crystal & space group & method & refractive index at 589 nm at 7° to the c axis & RI at 589 nm (along b) & refractive index at 589 nm nearly parallel to a* \\
\hline
NH4V3O8 & #11 & r²SCAN+rVV10 shifted to the HSE06 gap & 2.10 & 2.28 & 2.34 \\